DFT results

Calculations on a neutral missing strontium atom in SrPdP in P6̄m2, No. 187 (24-atom cell) with SCAN+rVV10 yield an average DOS within approximately ±0.4 eV of the Fermi level of 0.540 states/eV per atom.
Calculations on the V₃Ir–InGaAs₂(110) interface with r2SCAN yield a specific interfacial energy of 1.26 J m-2.